Calculated properties

| compound | symmetry | system | functional | remark | result |
|---|---|---|---|---|---|
| film of MoO2(10-1) (P21/c) on ZnTe(110) (F-43m) | - | - | r2SCAN+rVV10 | - | shortest film–substrate distance 1.93 Å; interfacial dipole energy -0.143 eV |
| antifluorite magnesium germanide(111) surface | Fm-3m | thickness t = 7.4 Å | DFT-PBEsol | - | surface ionisation energy 3.41 eV |
| Er1 Li2 Nd1 Se4 | P2/m | - | r2SCAN shifted to the HSE06 gap | - | refractive index n for 589 nm light polarised nearly normal to the b–c plane 2.58; index of refraction for b-polarized light (589 nm) 2.73; principal refractive index at 589 nm (axis inclined 3° to c) 2.74 |
| K1 Na1 Nd1 O5 Ta1 | P4/nmm | Mn substitutional on Ta (Mn_Ta) | r2SCAN with HSE06 band edges | further charges may be stable | no. of unpaired e⁻ (charge +1) 1; no. of unpaired e⁻ (charge 0) 2; no. of unpaired e⁻ (charge -1) 3; no. of unpaired e⁻ (charge -2) 4 |
| Cd1 O10 Pb6 Te1 | C2221 | - | DFT-r2SCAN | - | number of 5s electrons per tellurium atom in filled states 0.7; tellurium 5s band centre (filled states only, valence band top at zero) -9.59 eV; number of 5p electrons per tellurium atom in filled states 1.3; tellurium 5p band centre (filled states only, valence band top at zero) -5.15 eV; number of 2p electrons per oxygen atom in filled states 5.0; oxygen 2p band centre (filled states only, valence band top at zero) -2.33 eV |
| N3 Y2 | P-3m1 | - | DFT-r2SCAN | without LO-TO splitting | ω_max(Γ) 426 1/cm |
| magnesium germanium nitride (MgGeN2) | Cm | Sb substitutional on Ge (Sb_Ge), lattice site 2a (0.5 0 0.51), host decomposition products as atomic reservoirs | r2SCAN with HSE06 band edges | further charges may be stable | defect formation energy ΔHD,q (q = +1, EF = EV) 0.55 eV; defect formation energy ΔHD,q (q = -1, EF = EV) 5.57 eV |
| Ba2ZrTiN4 | P4mm | - | r2SCAN+SOC | The undoped crystal's own electrons and holes change the coefficient by 10 μV/K or more up to 10¹⁸ per cm³ at 900 K, and the second set's often at heavier doping and lower temperature too. Those values hang on the gap, and on giving electrons and holes the same relaxation time. r2SCAN usually makes a gap too narrow. HSE06 gives these bands a gap of 1.86 eV | Seebeck coefficient α at 600 K without doping -406 μV/K; Seebeck coefficient α at 900 K without doping -260 μV/K |
| film of MgWO4(010) (P2/c) on CuInS2(101) (I-42d), lattice match 2 | - | - | r2SCAN+rVV10 | - | work of interfacial separation 0.469 J/m^2; shortest film–substrate distance 2.09 Å; interfacial dipole energy -0.578 eV |
| La1 O1 Se2 V1(001) surface | C2/m | terminated by a half layer of Se over a half layer of V, a half layer of Se and LaSe | DFT-r2SCAN | - | surface energy per unit area 0.54 J/m^2 |
| La1 Pt5 | P6/mmm | - | PBEsol+SOC | - | ωp 4.1 eV; Fermi-surface rms of the electron group velocity 0.41 ×10⁶ m/s; electronic density of states N(EF) for both spin directions 0.70 per eV per atom; λep 0.43; electron–phonon transport coupling constant λtr 0.44; phonon energy at 50% of the integrated transport EPC strength λtr 9.7 meV |
| Ga5 N2 P3 | R3m | - | PET-MAD-S 1.6 (machine-learned potential) | - | GH 62.85 GPa; isotropic Young's modulus in the Voigt–Reuss–Hill (VRH) scheme 158.0 GPa; elastic stiffness c11 192.5 GPa; elastic stiffness c12 64.70 GPa; elastic stiffness c13 55.14 GPa; elastic stiffness c33 241.3 GPa |
| Cu1 K1 Na1 P1 | P21/m | - | DFT-r2SCAN | - | energy above the convex hull 13 meV/atom; cohesive energy 2.74 eV/atom; density 2.87 g/cc |
| Cr3 Mn1 Rh12 | P4/mmm | - | DFT-r2SCAN | - | B0 232 GPa |
| orthorhombic lutetium molybdate | - | Nb substitutional on Mo (Nb_Mo), Wyckoff position 8d at (0.14, 0.39, 0.38) | DD-RSH-CAM | - | charge-state transition level (+1/+2) referenced to the VBM 2.87 eV; charge-state transition level (+1/+2) under the CBM 5.07 eV; charge-state transition level (0/+1) referenced to the VBM 3.24 eV; charge-state transition level (0/+1) under the CBM 4.69 eV; charge-state transition level (-1/0) referenced to the VBM 3.44 eV; charge-state transition level (-1/0) under the CBM 4.49 eV |
| monoclinic HfO2 | P21/c | Al on Hf's site | r2SCAN with HSE06 band edges | - | no. of unpaired e⁻ (charge +1) 0.00; no. of unpaired e⁻ (charge 0) 1; no. of unpaired e⁻ (charge -1) 0.00 |
| O9 V3 Zr1 | C2 | - | r2SCAN+U | - | calculated Eg^dir 1.53 eV |
| Au2 Cs3 P2 Rb1 | Pm | - | r2SCAN+rVV10 | - | shear elastic modulus 8.2 GPa; Young's modulus 21.8 GPa; negative ratio of transverse to axial strain 0.34; density 5.92 g/cc; modulus of hydrostatic compression 21.6 GPa; AU 2.7 |
| Ag4 La3 Si4 | Immm | - | DFT-r2SCAN | - | plasma frequency 2.84 eV; rms band velocity at the Fermi level 3.95 ×10⁵ m/s; λ × ρ0 26.5 ×10⁻¹⁶ Ω m²; minimum plasma frequency 2.16 eV; maximum plasma frequency 3.15 eV; figure of merit ρλ along the optimal transport axis 21.7 ×10⁻¹⁶ Ω m² |
| B1 Cu2 Ga1 S4 | I-4 | under uniaxial strain of +4.5% in the [100] direction, other dimensions fixed | LC-ωPBE | without LO-TO splitting | ω_max(Γ) 676 1/cm |
| Cu2Ag3 | C2/m | - | DFT-r2SCAN | - | density of states at the Fermi level 0.28 per eV per atom |
| Pt1 Ti3 | Pm-3n | - | DFT-r2SCAN | - | density of states within about 0.4 eV of the Fermi energy 1.163 states/eV per atom |
| Ag1 F3 Rb1 Tl1 | P21/m | - | DFT-r2SCAN | - | atomic volume 18.2 Å3/atom |
| Lu1 O24 Y15 | C2 | at 300 kelvin | DFT-r2SCAN | - | heat-carrier mean free path (median) 140 nm; thermal-conductivity-weighted median phonon group velocity 3.3 km s⁻¹; median relaxation time of heat-carrying phonons 30 ps |
| potassium diselenide (K2Se2) | P-62m | - | DFT-r2SCAN | - | shear elastic modulus 9 GPa; Young's modulus 24 GPa |
| BaBi2Se4 | Cmcm | - | r2SCAN+rVV10 | - | energy above the convex hull 39 meV/atom; cohesive energy 3.59 eV/atom; density 6.77 g/cc; ΔHf (incl. SOC) -0.918 eV/atom |
| F2 Ni1 Pt1 | R-3m | - | r2SCAN+U+rVV10 | - | DOS(EF) (with SOC) 0.29 per eV per atom |
| As2 Mg1 | I4122 | - | DFT-r2SCAN | - | energy above the convex hull 46 meV/atom; cohesive energy 2.91 eV/atom; density 3.98 g/cc |
| Co1 Cu1 Zr6 | I4/mmm | - | DFT-r2SCAN | - | calculated E_gap 0.00 eV |
| Ga1 Sn1 Sr2 Te5 | Cmc21 | - | r2SCAN+rVV10 | - | DOS(EF) (with SOC) 0.35 per eV per atom |
| Cr1 Dy4 Ga12 | Im-3m | - | DFT-r2SCAN | - | Fermi-level DOS projected onto Dy 5d orbitals (per eV per Dy atom) 0.37; Fermi-level DOS projected onto Cr 3d orbitals (per eV per Cr atom) 0.64; Fermi-level DOS projected onto Ga 4s orbitals (per eV per Ga atom) 0.045; Fermi-level DOS projected onto Ga 4p orbitals (per eV per Ga atom) 0.20 |
| Ge2 Nb1 Ta1 Zr2 | Immm | +1.5% isotropic strain within the (001) plane | DFT-PBEsol | - | density of states within about 0.2 eV of the Fermi energy 0.494 states/eV per atom; energy difference ΔE with respect to the unstrained lattice 8.468 meV/atom; average in-plane stress (σxx + σyy)/2 (tensile > 0) 4.716 GPa |